Computed values

## rhombohedral Fe<sub>2</sub>Co<sub>2</sub>Ni (space group R3m)
AM05 results
remark: another spin order may be lower
total magnetic moment per formula unit: 8.88 μB

## rhombohedral Eu<sub>3</sub>SnZnTe<sub>5</sub> (space group R3m)
GGA-PBEsol results
remark: another spin order may be lower
total moment μ<sub>tot</sub>: 20.98 μB per formula unit